- AgLiZnS$_2$ [No. 119]: DFT (PBEsol) cell volume V (10 atoms) 168.3 Å³, volume per atom 16.83 Å³
- In2GaAlSb4 [P3m1]: LAK (remark: doubtful: the cell isn't fully relaxed) cell volume V 273.0 Å³, number of formula units Z 1, volume per atom 34.12 Å³
- Zr$_6$Ge$_2$N [No. 162]: DFT (PBEsol) cell volume V 178.7 Å³, number of formula units Z 1
- Cu$_2$NiO$_4$ [No. 15]: r2SCAN+U cell volume V (28 atoms) 271.6 Å³
- TiSnSe$_4$ [No. 31]: rVV10 cell volume V 302.5 Å³, number of atoms in the cell 12
- Ga$_2$AlAs$_3$ [No. 156]: PET-MAD-S 1.6 (machine-learned potential) cell volume V 274.5 Å³, number of formula units Z 2, volume per atom 22.87 Å³
- Ho$_4$Ni$_2$InGe$_4$ [No. 12]: DFT (PBE) cell volume V (Z = 2) 434.7 Å³
- Li$_2$Mg$_2$HfSe$_5$ [No. 12]: DFT (r2SCAN) cell volume V (Z = 2) 409.0 Å³
- CuGa$_3$ [No. 71]: DFT (r2SCAN) cell volume V (16 atoms) 266.7 Å³, volume per atom 16.67 Å³
- SrSnO$_3$ [No. 74]: LC-ωPBE cell volume V (20 atoms) 261.2 Å³
- La$_2$Au$_3$Sb [No. 25]: DFT (PBE) cell volume V (Z = 1) 156.0 Å³, volume per atom 26.00 Å³
- C2Cl4N3Bi [Cmcm]: rVV10 cell volume V 818.1 Å³, number of formula units Z 4
- CaAu2InS4 [I-42m]: HSEsol cell volume V 338.0 Å³, number of atoms in the cell 16
- TaNbW$_2$S$_8$ [No. 6]: DFT (PBEsol) cell volume V 212.0 Å³, number of atoms in the cell 12
- ScZr2ZnO [P4/mmm]: DFT (r2SCAN) cell volume V 84.40 Å³, number of atoms in the cell 5
- SnGe$_5$Si [No. 2]: DFT (r2SCAN) cell volume V 334.7 Å³, number of formula units Z 2, volume per atom 23.91 Å³
- BiSbSe$_2$Te [No. 160]: PBE+D3(BJ) cell volume V (hexagonal axes, Z = 3) 433.3 Å³
- Y$_2$MgO$_4$ [No. 227]: DFT (r2SCAN) cell volume V 802.5 Å³, number of atoms in the cell 56
- Zr$_3$CoSi$_3$ [No. 12]: DFT (r2SCAN) cell volume V (Z = 4) 461.2 Å³, volume per atom 16.47 Å³
- PtIn15Se16S8 [Cm]: r2SCAN+rVV10 cell volume V 2590 Å³, number of formula units Z 2, volume per atom 32.38 Å³
- AgZnGaS3 [Cm]: DFT (PBEsol) cell volume V 244.3 Å³, number of formula units Z 2
- RhCu$_4$ [No. 12]: DFT (r2SCAN) cell volume V (Z = 2) 120.7 Å³, volume per atom 12.07 Å³
- ZrTiMoN$_3$ [No. 6]: DFT (PBE) cell volume V 127.7 Å³, number of formula units Z 2
- YGa$_2$AlN$_4$ [No. 25]: PET-OMAD-S (machine-learned potential) cell volume V 100.0 Å³, number of atoms in the cell 8